DFT results

compound  space group  functional  m*_DOS,e (HSE06) [m0]
hexagonal TeO3 (tellurium(VI) oxide)  P6_322  HSE06 with spin-orbit coupling where it matters, at 300 K  0.26
tetragonal Hg2SnSe4  I-4  HSE06 with spin-orbit coupling where it matters, at 300 K  0.10